[r2SCAN with HSE06 band edges] BiZnO3 (R3), bismuth vacancy (V_Bi), site 3a at 0 0 0.28, in equilibrium with the phases into which the crystal would decompose: formation energy (EF = Eg/2) = -1.32 eV
[r2SCAN with HSE06 band edges] ZnGaAsS (R3m), Mg on Ga's site, in the growth that favours it most: formation energy (EF = Eg/2) = 0.81 eV
[r2SCAN with HSE06 band edges] defect chalcopyrite HgAl2Se4, selenium on the mercury site (Se_Hg), in the growth that favours it most: formation energy (EF = Eg/2) = 1.16 eV
[r2SCAN with HSE06 band edges] SrY2O4 (Fd-3m), magnesium-on-yttrium substitution (Mg_Y), in the growth that favours it most: formation energy (EF = Eg/2) = 0.82 eV
[r2SCAN with HSE06 band edges] HgGa4P4Se (R3m), mercury vacancy (V_Hg), in the growth that favours it most (remark: further charges may be stable): formation energy (EF = Eg/2) = 0.35 eV
[r2SCAN+rVV10 with HSE06 band edges] O1-NiO2 (P-3m1), chlorine-on-oxygen substitution (Cl_O), in equilibrium with the phases into which the crystal would decompose: formation energy (EF = Eg/2) = 2.07 eV
[r2SCAN with HSE06 band edges] Ba2TmNbO6 (Fm-3m), potassium-on-barium substitution (K_Ba), in the growth that favours it most: formation energy (EF = Eg/2) = -0.40 eV
[r2SCAN with HSE06 band edges] LiSr2(CN2)Br3 (Fd-3m), Sr on Li's site, in the growth that favours it most (remark: further charges may be stable): formation energy (EF = Eg/2) = -0.65 eV
[r2SCAN with HSE06 band edges] MgTe2O5 (Pbcn), magnesium self-interstitial (Mg_i), in the growth that favours it most (remark: further charges may be stable): formation energy (EF = Eg/2) = 3.68 eV
[r2SCAN+rVV10 with HSE06 band edges] ordered InAs0.75P0.25 (P-43m), magnesium-on-indium substitution (Mg_In), in the growth that favours it most: formation energy (EF = Eg/2) = 0.66 eV
[r2SCAN with HSE06 band edges] Cu2ZnSnS4 (I-4), interstitial hydrogen (H_i), in the growth that favours it most (remark: further charges may be stable): formation energy (EF = Eg/2) = 1.55 eV
[r2SCAN+rVV10 with HSE06 band edges] KLaS2 (R-3m), interstitial hydrogen (H_i), in the growth that favours it most: formation energy (EF = Eg/2) = 1.42 eV